First-principles data

Q: What does DFT (r2SCAN) give for the lanthanum europium cobalt oxide LaEuCo2O6 in Pmn21?
A: The calculated least direct gap is 0.25 eV.